Within GAM, La2Ge2Se (R-3m) (on the lattice of La2Ge2Te) is found to have a calculated band gap of 0.00 eV.
Within optB88-vdW, Sn2YMg (P4/mmm) (+0.75% shear strain between [001] and [110]) is found to have a calculated band gap of 0.00 eV.
Within hybrid DFT (HSE06), In2TlKTe4 (I422) is found to have a calculated band gap of 1.86 eV.
Within mTASK, LuAsS2 (Cm) is found to have a calculated band gap of 2.16 eV.
GaPd6As (P4/mmm) was studied in DFT (r2SCAN), where its calculated band gap equals 0.00 eV.
Ga2In3Au8 (C2/m) was studied in DFT (r2SCAN), where its calculated band gap equals 0.00 eV.
Within DFT (r2SCAN), Al3ZnY2 (Cmce) (no spin) is found to have a calculated band gap of 0.00 eV.
Within hybrid DFT (HSE06), C6H15Cl3N3P3 (P-1) is found to have a calculated band gap of 4.18 eV.
Within r2SCAN+rVV10+SOC, GaIn2Na3O6 (P-31m) (+1% uniaxial strain along [0001]) is found to have a calculated band gap of 2.82 eV.
Within DFT (LDA), Ga2Cs2Br3Cl3 (P1) is found to have a calculated band gap of 3.22 eV.
Ga4PAsSb2 (I-42m) (on the lattice of In4PAsSb2) was studied in DFT (r2SCAN), where its calculated band gap equals 0.00 eV.
CeAgTlBr6 (P-31c) was studied in hybrid DFT (HSE06), where its calculated band gap equals 1.46 eV.
Mo2TiBa3O9 (C2) was studied in hybrid DFT (HSE06), where its calculated band gap equals 1.29 eV.
Sr7Mn7O20 (P2/m) was studied in hybrid DFT (HSE06), where its calculated band gap equals 1.82 eV.
Within hybrid DFT (HSE06), SnLiN (P6_3mc) is found to have a calculated band gap of 1.38 eV.
InBi2 (P6/mmm) was studied in r2SCAN+rVV10, where its calculated band gap equals 0.00 eV.
NdKSe2 (R-3m) was studied in hybrid DFT (HSE06) (remark: not the ground state), where its calculated band gap equals 2.60 eV.
Au3Ho3Sb4 (I-43d) was studied in hybrid DFT (HSE06) (remark: 4f levels left out), where its calculated band gap equals 0.96 eV.
Bi5SbWO12 (P1) was studied in hybrid DFT (HSE06), where its calculated band gap equals 3.25 eV.
Within hybrid DFT (HSE06), YBaSe2F (P4/mmm) (-3% biaxial strain in the (001) plane, other dimensions held) is found to have a calculated band gap of 2.27 eV.
TlFeCO6Se (R3) was studied in r2SCAN+U+rVV10, where its calculated band gap equals 2.48 eV.
Sn6CoLa (P4/mmm) (at 1.5 GPa) was studied in hybrid DFT (HSE06), where its calculated band gap equals 0.00 eV.
Within DD-r2SCANH with spin-orbit coupling, TaCu2AgTe4 (P-42m) is found to have a calculated band gap of 1.70 eV.
Within hybrid DFT (HSE06), InHgKCl6 (P-31c) is found to have a calculated band gap of 4.18 eV.
Within HSE03, CuNiCr2 (P4/mmm) is found to have a calculated band gap of 0.00 eV.
Within hybrid DFT (HSE06), a random alloy of Y3.833In2.167WO12 (R-3) is found to have a calculated band gap of 4.52 eV.
Within hybrid DFT (HSE06), PtTi2Si2 (C2/m) is found to have a calculated band gap of 0.00 eV.
GaAu2MgCa (I-4m2) was studied in HSEsol, where its calculated band gap equals 0.00 eV.
Within hybrid DFT (HSE06), GaAlAsN (Pmc21) is found to have a calculated band gap of 0.63 eV.
Within hybrid DFT (HSE06), AgMgAcP2 (P3m1) is found to have a calculated band gap of 1.37 eV.
Within HISS, Rh5Ti (Cmmm) (-2% uniaxial strain along [001]) is found to have a calculated band gap of 0.00 eV.
HgCd2S2Te (I-4m2) was studied in hybrid DFT (HSE06), where its calculated band gap equals 0.97 eV.